{"compound": "Ba2ZnGe2O7", "space_group": "P-421m", "system": "partner: Ag(111), face: (0 0 1)", "method": "r2SCAN", "work of adhesion to Ag(111) by r2SCAN [J/m²]": 0.10}